First-principles data

Calculations on La2MgTe4 in Fd-3m with r2SCAN+rVV10 yield a computed bandgap of 1.08 eV.
Calculations on hexagonal delafossite CuO2Y (-4.5% biaxial strain in the (0001) plane, other dimensions held) with r2SCANh yield a computed bandgap of 3.76 eV. In the lab, unstrained CuO2Y (phase not stated) shows an optical gap of 3.5 eV.
With HSE, we obtain for Ag3Mn3S8V in R-3m (-0.75% biaxial strain in the (0001) plane) a computed bandgap of 0.00 eV.
With HSE, we obtain for Mg3SeTe3Zn in P3m1 a computed bandgap of 2.43 eV.
Calculations on PtTe5TiY in P4/nmm with r2SCAN+rVV10 yield a computed bandgap of 0.00 eV.
With DFT-LDA, we obtain for Al2N4SnZn in Pm a computed bandgap of 0.86 eV.
With r2SCAN+D3(BJ), we obtain for a 2D sheet of ScSe2 in P-1 (2 layers) a computed bandgap of 1.62 eV.
Calculations on LaO2SeY in I4mm with HSE yield a computed bandgap of 3.31 eV.
Calculations on CoNi5O8 in F-43m (+2% biaxial strain in the (111) plane, other dimensions held) with GGA-PBEsol yield a computed bandgap of 0.00 eV.
With HSE, we obtain for Ni4PbSnYb2 in P4/mmm a computed bandgap of 0.00 eV.
With GW (G0W0 from PBE), we obtain for MgPbSeTe in Pmm2 a computed bandgap of 0.42 eV.
Calculations on NiAl2 in Fm-3m with r²SCAN yield a computed bandgap of 0.00 eV.
With HSE, we obtain for In2O9Sc4 in P-3c1 a computed bandgap of 5.47 eV.
Calculations on MoN3Y in Pmc21 with r2SCAN-L yield a computed bandgap of 1.12 eV.
Calculations on AlAs2Ga3Sb2 in P3m1 with HSE yield a computed bandgap of 0.23 eV.
With HSE, we obtain for Fe2NiPb in F-43m a computed bandgap of 0.00 eV.
With HSE, we obtain for AsIrS in Pmn21 a computed bandgap of 1.73 eV.
With r²SCAN, we obtain for BrCsF2 in R-3m a computed bandgap of 3.65 eV.
With HSEsol, we obtain for GeO4Ti in Cmmm a computed bandgap of 2.78 eV.
Calculations on Rb3K(SeO3)2 in P-3m1 with HSE yield a computed bandgap of 5.65 eV.
With r²SCAN, we obtain for La2Zn in Pnma a computed bandgap of 0.00 eV.
With r2SCAN0, we obtain for Ca23O32PdZr4 in Cmmm a computed bandgap of 4.30 eV.
With r2SCAN+rVV10, we obtain for AsCdCsS3 in P21/c a computed bandgap of 2.92 eV.
Calculations on Ce2CmN3 in Immm with HSE yield a computed bandgap of 0.00 eV.